DFT results

r2SCAN meta-GGA predicts that Ge2SbSr5 (I4/mcm, tetragonal) has a number of interstitial electrons per formula unit of 0.35.

r2SCAN meta-GGA gives AlB2-type Si2Y an Y 4d partial density of states at the Fermi level per eV per Y atom of 0.64 and a Si 3p partial density of states at the Fermi level per eV per Si atom of 0.36.

r²SCAN+SOC predicts that CoFeMn6 (P4/mmm, tetragonal) has a local orbital moment on Fe for spin quantisation along the c axis of 0.020 μB and a local orbital moment on Co for spin quantisation along the c axis of 0.046 μB.

r²SCAN+rVV10 gives BaBr6Ce (Cc, monoclinic) an effective hole mass along the ab-plane normal of 3.1 m_e, a b-axis hole effective mass of 13 m_e and an a-axis hole effective mass of 25 m_e.

r2SCAN meta-GGA gives Au4BaSr8 (C2/m, monoclinic) a plasma energy ħω_p of 2.06 eV, a vF,rms of 3.25 ×10⁵ m/s, an electrical resistivity times electron MFP of 40.5 ×10⁻¹⁶ Ω m², a lowest Drude plasma frequency of 1.92 eV, a ħω_p (max) of 2.13 eV and a resistivity–mean free path product along the best axis of 35.7 ×10⁻¹⁶ Ω m².

r2SCAN meta-GGA gives AuPt2 (I4/mmm, tetragonal) an ε1 at 633 nm of -17 and an imaginary permittivity ε″ at 633 nm of 20.

r²SCAN shifted to the HSE06 gap predicts that NaO8Os2Rb (C2/m, monoclinic) has a theoretical E_onset − Eg of 0.00 eV, a threshold energy for direct absorption of 10 per micrometer of 2.54 eV, a direct absorption coefficient at 589 nm of 5.2 per μm and a limiting efficiency of a 0.5-micrometre-thick solar cell based on the direct absorption spectrum of 21.6 %.

r2SCAN meta-GGA predicts that Ba6Ca7 (R-3m) has a ρλ along the worst axis of 147 ×10⁻¹⁶ Ω m² and a spin polarisation of the current of -8 %.

r2SCAN meta-GGA predicts that cubic Ag2O (Pn-3m, cubic) has a pressure shift rate of the highest-frequency vibrational mode of 11.1 cm-1/GPa, a Gruneisen parameter of the highest phonon mode of 1.68, a minimum mode Grüneisen parameter for frequencies at or above 50 cm-1 of -0.6 and a bulk modulus (K) of 83 GPa.

r²SCAN+rVV10 predicts that LiPaS4Tl2 (P2/m, monoclinic) has a first-neighbor distance r(Pa–S) of 2.54 Å, a first-neighbor distance r(Li–S) of 2.62 Å and a first-neighbor distance r(Tl–S) of 3.16 Å.

r2SCAN meta-GGA gives Ga2RhSc3 (P4/mmm, tetragonal) a 4p-projected electron count per Ga site in the occupied bands of 2.4 and a mean energy of the filled gallium 4p states measured from the Fermi level of -2.60 eV.

r2SCAN meta-GGA predicts that AlAu4Y5 (P4/mmm, tetragonal) has a theoretical E_gap of 0.0 eV.